Simulation summary

We ran PET-OMat-S (machine-learned potential) on calcium disulfide in I4/mcm, #140 and found that its volume of the unit cell (Z = 4) is 254.8 Å³ and its volume per atom is 21.24 Å³.
When Mg4Ag5Sn in P4/mmm, #123 is calculated with r2SCAN meta-GGA, the volume of the unit cell (Z = 1) is 187.6 Å³ and the volume per atom is 18.76 Å³.
When KSb5S8 in Pc, #7 is calculated with BLYP (remark: it relaxed far from the starting structure), the volume of the unit cell (56 atoms) is 1934 Å³.
We ran r2SCAN meta-GGA on Ti5Sb8 in I4122, #98 and found that its volume of the unit cell is 1117 Å³ and its number of atoms in the cell is 52.
We ran r²SCAN+SOC on Pd3Pt3Cu2 in Immm and found that its volume of the unit cell is 227.3 Å³ and its number of atoms in the cell is 16.
We ran SG4 on BiSbO4 in Cmmm and found that its volume of the unit cell is 171.5 Å³, its number of atoms in the cell is 12 and its volume per atom is 14.29 Å³.
When Cr2MoO9 in P4/mmm, #123 is calculated with DFT (PBEsol), the volume of the unit cell (Z = 1) is 147.0 Å³.
We ran DFT-LDA on MoPt5 in Cm, #8 and found that its volume of the unit cell is 176.8 Å³, its number of atoms in the cell is 12 and its volume per atom is 14.73 Å³.
When Sr2CaMgF8 in I4/mmm is calculated with DFT (PBE), the volume of the unit cell (24 atoms) is 346.0 Å³.
We ran r²SCAN+rVV10 on Ca2LaAgTe4 in P2/m and found that its volume of the unit cell (Z = 1) is 254.6 Å³ and its volume per atom is 31.83 Å³.
When Ba10Ag4Au in R-3m, #166 is calculated with r2SCAN meta-GGA, the volume of the unit cell (hexagonal axes) is 1987 Å³ and the number of formula units Z is 3.
When D022 titanium trialuminide is calculated with DFT (PBE), the volume of the unit cell (Z = 2) is 127.6 Å³.
We ran MACE-MPA-0 (machine-learned potential) on HfZr3Co4Pt4In4 in P-43m, #215 and found that its volume of the unit cell is 271.6 Å³ and its number of formula units Z is 1.
When W2Mo2Se3Te5 in P3m1, #156 is calculated with rev-vdW-DF2, the volume of the unit cell is 281.4 Å³ and the number of formula units Z is 1.
We ran r2SCAN meta-GGA on BaPdBi in P-6m2, #187 and found that its volume of the unit cell is 95.34 Å³ and its number of formula units Z is 1.
We ran r²SCAN+D4 on germanium telluride in Pm-3m, #221 and found that its volume of the unit cell is 49.32 Å³ and its number of atoms in the cell is 2.
We ran DFT (PBE) on lithium antimonate in R-3, #148 and found that its volume of the unit cell (hexagonal axes) is 357.6 Å³ and its number of atoms in the cell is 30.
We ran PBEsol+D3 on MgZn2O3 in Immm, #71 (remark: doubtful: it relaxed to a cell whose proportions differ from the given one's by over 8%) and found that its volume of the unit cell is 123.2 Å³ and its number of atoms in the cell is 12.
We ran DFT (PBEsol) on VMo2Si3C6 in P3m1, #156 and found that its volume of the unit cell (12 atoms) is 134.8 Å³.
When orthorhombic silicon diselenide is calculated with HSEsol, the volume of the unit cell is 354.5 Å³, the number of formula units Z is 4 and the volume per atom is 29.54 Å³.
When Ca2Hg6S5Se3 in P3m1 is calculated with DFT (PBEsol), the volume of the unit cell (16 atoms) is 446.8 Å³.
We ran DFT (PBEsol) on Li7BiO6 in R3, #146 and found that its volume of the unit cell (hexagonal axes) is 413.6 Å³ and its number of formula units Z is 3.
When CsRb2TaS2Se2 in Fmm2, #42 is calculated with DFT-LDA, the volume of the unit cell (Z = 4) is 1038 Å³ and the volume per atom is 32.43 Å³.
When Al3BSb2As2 in Pmm2, #25 is calculated with SevenNet-l3i5 (machine-learned potential), the volume of the unit cell is 193.8 Å³ and the number of atoms in the cell is 8.